compound & symmetry & case & method & remark & result \\
\hline
BaPdGe$_2$ & R$\bar{3}$m, rhombohedral & - & PBEsol & without LO-TO splitting & highest phonon wavenumber at q = 0 (without LO–TO splitting) 187 cm^-1 \\
LiInSiO$_4$ & Pnma, orthorhombic & at a temperature of 300 K & r2SCAN & - & κ$_{ph}$ ∥ a 3.3 W/m·K; lattice thermal conductivity κ$_l$ in the b direction 4.5 W/m·K; κ$_L$,c 4.0 W/m·K \\